compound  space group  case  functional  lowest zone-center optical phonon frequency (negative if imaginary) [cm^-1]
trigonal Pt7Ni2  P-31m  +2.4% biaxial strain in (11-20), no Poisson relaxation  SevenNet-0 (machine-learned potential)  39.42
Ba2LuSbO6  Fm-3m  -  GGA-PBEsol  -32.88